Simulation summary

Calculations on thoreaulite (SnTa2O6) with r2SCANh yield a volume of the unit cell (Z = 4) of 464.0 Å³.
With DFT-PBE, we obtain for GaAlBi2 (space group P-4m2, no. 115) a cell volume of 133.9 Å³, a number of formula units Z of 1 and a volume per atom of 33.48 Å³.
Calculations on Cd2InVO6 (space group C2/m) with MACE-MPA-0 (machine-learned potential) yield a cell volume (20 atoms) of 243.2 Å³ and a volume per atom of 12.16 Å³.
With DFT-r2SCAN, we obtain for K3Sb7O9S3 (space group P63, no. 173) a volume of the conventional unit cell of 1020 Å³ and a number of atoms in the cell of 44.
Calculations on SrYbMg4Bi4 (space group C2/m, no. 12) with SevenNet-0 (machine-learned potential) yield a cell volume V of 636.4 Å³ and a number of formula units Z of 2.
Calculations on Pt3CuGe6 (space group R-3m, no. 166) with PET-OMat-S (machine-learned potential) yield a unit cell volume (hexagonal axes) of 542.7 Å³, a number of formula units Z of 3 and a volume per atom of 18.09 Å³.
Calculations on Rh6Zn5Ga (space group Cmmm) with DFT-r2SCAN yield a unit cell volume of 319.4 Å³ and a number of formula units Z of 2.
With SCAN+rVV10, we obtain for BaBeAsH (space group P3m1, no. 156) a unit cell volume of 73.13 Å³, a number of formula units Z of 1 and a volume per atom of 18.28 Å³.
With TPSSh, we obtain for B2NP (space group P-4m2) a unit cell volume (4 atoms) of 34.78 Å³ and a volume per atom of 8.696 Å³.
Calculations on LaAu3Cu2 (space group P6/mmm, no. 191) with SG4 yield a cell volume (Z = 1) of 109.6 Å³ and a volume per atom of 18.27 Å³.
Calculations on Ga3NPAs (space group P3m1) with DFT-PBEsol yield a unit cell volume (Z = 1) of 107.4 Å³.
Calculations on Mg5TeSe4 (space group I-4m2) with r2SCAN+rVV10 yield a volume of the conventional unit cell of 547.8 Å³, a number of formula units Z of 2 and a volume per atom of 27.39 Å³.
Calculations on Cd4ZnSTe4 (space group Cm, no. 8) with DFT-PBEsol yield a unit cell volume (20 atoms) of 613.3 Å³.
With DFT-r2SCAN, we obtain for TcAlB (space group Cmcm, no. 63) a unit cell volume of 132.7 Å³, a number of atoms in the cell of 12 and a volume per atom of 11.06 Å³.
Calculations on GaAl4P2As3 (space group Imm2, no. 44) with DFT-HSE06 yield a volume of the conventional unit cell of 436.2 Å³, a number of formula units Z of 2 and a volume per atom of 21.81 Å³.
Calculations on WCo (space group P4/mmm, no. 123) with DFT-r2SCAN yield a cell volume of 26.50 Å³ and a number of formula units Z of 1.
With r2SCAN+rVV10, we obtain for Al3SbTe3 (space group Pmm2, no. 25) a unit-cell volume (7 atoms) of 218.5 Å³.
Calculations on CO2 (space group R-3m, no. 166) with r2SCAN+D3(BJ) (remark: doubtful: two programs disagree under rVV10) yield a volume of the conventional unit cell (hexagonal axes, 9 atoms) of 122.8 Å³.
With PET-OMat-S (machine-learned potential), we obtain for γ-Nb4N3 a cell volume V of 170.9 Å³ and a number of formula units Z of 2.
With DFT (LDA), we obtain for Zn2SiSe4 (space group Fd-3m, no. 227) a unit cell volume of 1133 Å³ and a number of formula units Z of 8.
With MACE-MPA-0 (machine-learned potential), we obtain for Cu2TlGaS4 (space group I-4, no. 82) a conventional cell volume of 334.8 Å³ and a number of atoms in the cell of 16.
Calculations on Mg4Ag5Sn (space group P4/mmm, no. 123) with DFT-r2SCAN yield a unit cell volume of 187.6 Å³, a number of formula units Z of 1 and a volume per atom of 18.76 Å³.
Calculations on AgSbSe2 (space group C2/c) with r2SCAN+rVV10 yield a unit cell volume of 809.6 Å³ and a number of formula units Z of 8.
With DFT-PBE, we obtain for NaScAg2AsP (space group P321, no. 150) a cell volume of 346.3 Å³ and a number of atoms in the cell of 18.
Calculations on B2 PdIn with PET-MAD-S 1.6 (machine-learned potential) yield a unit cell volume of 35.10 Å³, a number of formula units Z of 1 and a volume per atom of 17.55 Å³.
Calculations on Ge3Sn3Si2 (space group Cm) with GFN1-xTB (tight binding) yield a unit cell volume of 422.3 Å³ and a number of atoms in the cell of 16.
With DFT-r2SCAN, we obtain for Ru6Si (space group Cmcm, no. 63) a volume of the unit cell of 1110 Å³ and a number of formula units Z of 12.
Calculations on PtTe8 (space group Fmmm) with r2SCAN+rVV10 yield a volume of the conventional unit cell of 1095 Å³ and a number of formula units Z of 4.
With SevenNet-l3i5 (machine-learned potential), we obtain for Pt2Si3 (space group P63/mmc, no. 194) a unit cell volume of 162.6 Å³ and a number of atoms in the cell of 10.
With GAM, we obtain for Co4Ni (space group Immm, no. 71) a cell volume V of 110.8 Å³ and a number of atoms in the cell of 10.
Calculations on Al2PAs (space group I-42d) with DFT-PBEsol yield a volume of the conventional unit cell (16 atoms) of 346.4 Å³.
Calculations on Al6GaP3As4 (space group R3m, no. 160) with DFT-PBEsol yield a unit cell volume (hexagonal axes, Z = 3) of 915.8 Å³ and a volume per atom of 21.80 Å³.